Simulation summary

HfMn3 (space group P3m1) / r2SCAN+DMFT at 600 K with a fixed double counting / relative DMFT spectral weight of the magnetic ions at the poorer gap edge (taken as 0 for no gap or a gap set by a wide band): 0.00 %
Cr2GaN (space group P63/mmc), j: 0.62, double counting: fixed, bands: r2scan, kelvin: 600 / r2SCAN+DMFT at 600 K with J = 0.62 eV and a fixed double counting / relative DMFT spectral weight of the magnetic ions at the poorer gap edge (taken as 0 for no gap or a gap set by a wide band): 0.00 %
Pr3Co3Ga (space group Cmcm) / r2SCAN+DMFT at 600 K with a fixed double counting (remark: 4f levels left out) / relative DMFT spectral weight of the magnetic ions at the poorer gap edge (taken as 0 for no gap or a gap set by a wide band): 0.00 %
ScMnSi (space group P-62m), double counting: fixed, kelvin: 600 / PBEsol+DMFT at 600 K with a fixed double counting / relative DMFT spectral weight of the magnetic ions at the poorer gap edge (taken as 0 for no gap or a gap set by a wide band): 0.00 %
Mn5FeCo6 (space group Cmmm) / PBEsol+DMFT at 600 K with a fixed double counting / relative DMFT spectral weight of the magnetic ions at the poorer gap edge (taken as 0 for no gap or a gap set by a wide band): 0.00 %
Rh3V2O10 (space group P21/c) / PBEsol+DMFT at 600 K / relative DMFT spectral weight of the magnetic ions at the poorer gap edge (taken as 0 for no gap or a gap set by a wide band): 0.00 %
BiNi4O8 (space group R-3m) / r2SCAN+DMFT at 600 K / relative DMFT spectral weight of the magnetic ions at the poorer gap edge (taken as 0 for no gap or a gap set by a wide band): 0.00 %
Ta17CrC9 (space group P3m1), double counting: fixed, bands: pbesol, kelvin: 600 / PBEsol+DMFT at 600 K with a fixed double counting / relative DMFT spectral weight of the magnetic ions at the poorer gap edge (taken as 0 for no gap or a gap set by a wide band): 0.00 %